DFT results

Task: estimate the r2SCAN result for Cu2LuO4 (space group I41/a) (remark: without LO-TO splitting).
Answer: ω_max(Γ) 653 cm⁻¹